Within r2SCAN+D3(BJ), HfNbS2Te2 [P2/m] is found to have a volume of the unit cell (6 atoms) of 147.5 Å³.
ZrRuSb [F-43m] was studied in TPSS, where its volume of the unit cell equals 251.3 Å³ and its number of formula units Z equals 4.
Within DFT (r2SCAN), RbK2AgO2 [Pnnm] is found to have a volume of the unit cell of 279.7 Å³ and a number of formula units Z of 2.
Within optB86b-vdW, HfCuZn2 [F-43m] is found to have a volume of the unit cell of 240.3 Å³ and a number of formula units Z of 4.
Within DFT (PBEsol), Ga5Al3N5As3 [Pm] is found to have a volume of the unit cell of 240.9 Å³ and a number of formula units Z of 1.
Within DFT (r2SCAN), La3Ta4N3 [P4/nmm] is found to have a volume of the unit cell of 372.0 Å³ and a number of formula units Z of 2.
CoNi3Si8 [Cmmm] was studied in DFT (r2SCAN), where its volume of the unit cell (Z = 2) equals 306.1 Å³.
Within DFT (r2SCAN), α-MnTe [P63/mmc] is found to have a volume of the unit cell (Z = 2) of 97.88 Å³.
Within MS2, sulvanite Cu3NbS4 [P-43m] is found to have a volume of the unit cell (8 atoms) of 163.2 Å³ and a volume per atom of 20.40 Å³.
Within AM05, LaCaPtAl [R3m] is found to have a volume of the unit cell (hexagonal axes) of 355.0 Å³ and a number of atoms in the cell of 12.
Within r2SCAN+rVV10, RbIn3Br4 [Cmmm] is found to have a volume of the unit cell of 583.2 Å³, a number of formula units Z of 2 and a volume per atom of 36.45 Å³.
Within HISS, Mg3STe2 [Imm2] is found to have a volume of the unit cell (12 atoms) of 352.8 Å³.